Calculated properties

Compound & Symmetry & System & Theory & Result & experiment \\
\hline
(10$\bar{1}$0) W$_{2}$Co$_{3}$Ni$_{3}$ surface & #155 & slab thickness = 9.7 Å & GGA-PBEsol & surface energy σ 3.05 J m-2 & - \\
Mg$_{2}$PdAu & #225 & - & r²SCAN & lightness in the CIE L*a*b* color space 84; a* value 6; b* -2; CIELAB chroma C* 6 & - \\
CaInSeS & #160 & - & MS2 & density of states within about 0.2 eV of the Fermi energy 0.729 states/eV per atom; average band velocity magnitude at E$_{F}$ 2.266 10⁵ m/s & - \\
Y$_{12}$Cu$_{6}$Ga & #204 & - & r²SCAN & yttrium 4d occupation number per atom 2.1; occupied Y 4d band centre relative to E$_{F}$ -1.51 eV; copper 3d occupation number per atom 9.7; occupied Cu 3d band centre relative to E$_{F}$ -3.57 eV; gallium 4s occupation number per atom 1.3; occupied Ga 4s band centre relative to E$_{F}$ -6.06 eV & - \\
SiSe$_{2}$ & #122 & - & r²SCAN+rVV10 & distance to the convex hull 0.0 meV atom⁻¹; atomisation energy per atom 3.91 eV/atom; density 4.03 g/cm³ & SiSe2 (phase not stated): cohesive energy = 3.61 eV per atom (heats of formation), density = 3.665 g/cm³ \\
K$_{3}$Ta$_{2}$AsS$_{11}$ & #9 & - & r²SCAN shifted to the HSE06 gap & threshold energy for direct absorption of 1 per micrometer 2.86 eV; computed absorption threshold measured from the band-gap energy 0.08 eV; threshold energy for direct absorption of 10 per micrometer 2.93 eV; direct optical absorption coefficient α at λ = 589 nm 0.00 per μm; theoretical maximum power conversion efficiency of a 0.5 μm thick solar cell from direct absorption 6.1 % & - \\
BaIn$_{2}$O$_{4}$ & #166 & with the lattice vectors of BaBi$_{2}$O$_{4}$ & MACE-MPA-0+D3(BJ) (machine-learned potential) & incompressibility 21 GPa & - \\
Ge2BrF4 & C2 & - & r²SCAN+rVV10 & distance to the convex hull 53 meV atom⁻¹; atomisation energy per atom 3.85 eV/atom; density 3.91 g/cm³ & - \\